Q: What does r2SCAN give for ZnCdSe2 in Cm?
A: The volume of the unit cell is 411.2 Å³ and the number of formula units Z is 4.

Task: estimate the r2SCAN result for Ba5Cl2Br8 in P4/n.
Answer: unit-cell volume 1066 Å³ and number of atoms in the cell 30

Q: What does r²SCANh give for Y(ClO4)Cl2 in I-4m2?
A: The unit-cell volume (16 atoms) is 292.2 Å³.

Task: estimate the r2SCAN result for LaAu5Ga2Sn in P4/mmm.
Answer: unit cell volume 181.3 Å³, number of formula units Z 1 and volume per atom 20.15 Å³